Calculated properties

Within r2SCAN+rVV10, triclinic C16H14N2O2S (P-1) is found to have an electron effective mass of 15.00 m₀.
Within HSE, triclinic ZnAlGaSe2STe (P1) is found to have an electron effective mass of 0.21 m₀.
Within HLE16, monoclinic In2Se5 (Cc) (-3% uniaxial deformation along [100]) is found to have an electron effective mass of 0.70 m₀.
orthorhombic LaCuO2 (Pmma) was studied in GGA-PBEsol (remark: doubtful: the gap is so narrow that the bands may be inverted), where its electron effective mass equals 0.72 m₀.
monoclinic KScGeS4 (P2_1/m) was studied in r2SCAN+rVV10, where its electron effective mass equals 1.10 m₀.
Within r²SCAN, orthorhombic Y2Se2S (Cmcm) is found to have an electron effective mass of 0.58 m₀.
Within r2SCAN+U, orthorhombic NiPt3O6 (Cmmm) is found to have an electron effective mass of 1.10 m₀.
tetragonal MgHfMoO6 (P4_2nm) was studied in r²SCAN, where its electron effective mass equals 2.70 m₀.
tetragonal Zn2InPN4 (I-4) was studied in AM05, where its electron effective mass equals 0.24 m₀.
tetragonal MnAlSi (I4mm) was studied in r²SCAN, where its electron effective mass equals 1.20 m₀.
Within r²SCAN, RbLiN2H4S2O6 (P-1) is found to have an electron effective mass of 0.55 m₀.
monoclinic Tl3Sc2PuTe6 (C2/m) was studied in r2SCAN+rVV10, where its electron effective mass equals 11.00 m₀.
Within r2SCAN+U+rVV10, trigonal Rb3TlMn2Br8 (P-3m1) is found to have an electron effective mass of 2.80 m₀.
orthorhombic AlVO4 (Cmcm) was studied in WC (remark: doubtful), where its electron effective mass equals 2.25 m₀.
Within r2SCAN+rVV10, triclinic RbSbSe2 (P-1) is found to have an electron effective mass of 0.70 m₀.
Within r²SCAN, monoclinic KLiCeO3 (P2_1/m) is found to have an electron effective mass of 32.00 m₀.
Within rVV10, trigonal Ag2TeI6 (P-31m) (remark: doubtful) is found to have an electron effective mass of 0.32 m₀.
Within AM05, triclinic CsPH (P1) is found to have an electron effective mass of 0.56 m₀.
NiGeO3 (R-3) was studied in r2SCAN+U, where its electron effective mass equals 0.33 m₀.
orthorhombic CSe2 (Cmce) (at a pressure of 3 GPa) was studied in HLE16, where its electron effective mass equals 1.00 m₀.
monoclinic Bi3FeO7 (P2_1) was studied in r2SCAN+U, where its electron effective mass equals 1.60 m₀.
LiInGa2F8 (P-3) was studied in r²SCAN, where its electron effective mass equals 0.70 m₀.
monoclinic TlAuCdS2 (P2/c) (lattice fixed to that of TlAgCdS2) was studied in GGA-PBEsol, where its electron effective mass equals 0.34 m₀.
Within r2SCAN+rVV10, monoclinic Ba6AsP2N (P2_1/c) is found to have an electron effective mass of 0.35 m₀.